With r2SCAN+rVV10, we obtain for Sn<sub>4</sub>Sb<sub>3</sub>Se (space group Cmmm) a ratio of absorption cross-section to particle volume for a small sphere suspended in water at wavelengths of 400 to 700 nm of 8.0 μm²/μm³ and a ratio of absorption cross-section to particle volume for a small sphere suspended in water at wavelengths of 700 to 1350 nm of 2.7 μm²/μm³.

Calculations on In (indium) (space group Cmcm) with r2SCAN yield a ratio of absorption cross-section to particle volume for a small sphere suspended in water at wavelengths of 400 to 700 nm of 3.8 μm²/μm³ and a ratio of absorption cross-section to particle volume for a small sphere suspended in water at wavelengths of 700 to 1350 nm of 1.0 μm²/μm³.

With r2SCAN, we obtain for RuCoTaMg (space group F-43m) a ratio of absorption cross-section to particle volume for a small sphere suspended in water at wavelengths of 400 to 700 nm of 9.3 μm²/μm³ and a ratio of absorption cross-section to particle volume for a small sphere suspended in water at wavelengths of 700 to 1350 nm of 4.2 μm²/μm³.

With r2SCAN, we obtain for La<sub>2</sub>ON (space group R-3m) a ratio of absorption cross-section to particle volume for a small sphere suspended in water at wavelengths of 400 to 700 nm of 14 μm²/μm³ and a ratio of absorption cross-section to particle volume for a small sphere suspended in water at wavelengths of 700 to 1350 nm of 39 μm²/μm³.

Calculations on AlPd<sub>12</sub>Mg<sub>3</sub> (space group P4/mmm) with r2SCAN yield a ratio of absorption cross-section to particle volume for a small sphere suspended in water at wavelengths of 400 to 700 nm of 17 μm²/μm³ and a ratio of absorption cross-section to particle volume for a small sphere suspended in water at wavelengths of 700 to 1350 nm of 5.4 μm²/μm³.

Calculations on Mo<sub>2</sub>Sc<sub>5</sub>C<sub>7</sub> (space group Cmmm) with r2SCAN yield a ratio of absorption cross-section to particle volume for a small sphere suspended in water at wavelengths of 400 to 700 nm of 12 μm²/μm³ and a ratio of absorption cross-section to particle volume for a small sphere suspended in water at wavelengths of 700 to 1350 nm of 5.9 μm²/μm³.

With r2SCAN, we obtain for Au<sub>8</sub>Cu<sub>2</sub>Pt (space group C2/m) a ratio of absorption cross-section to particle volume for a small sphere suspended in water at wavelengths of 400 to 700 nm of 25 μm²/μm³ and a ratio of absorption cross-section to particle volume for a small sphere suspended in water at wavelengths of 700 to 1350 nm of 4.1 μm²/μm³.

Calculations on VTa<sub>2</sub>B<sub>2</sub> (space group P4/mbm) with r2SCAN yield a ratio of absorption cross-section to particle volume for a small sphere suspended in water at wavelengths of 400 to 700 nm of 12 μm²/μm³ and a ratio of absorption cross-section to particle volume for a small sphere suspended in water at wavelengths of 700 to 1350 nm of 4.9 μm²/μm³.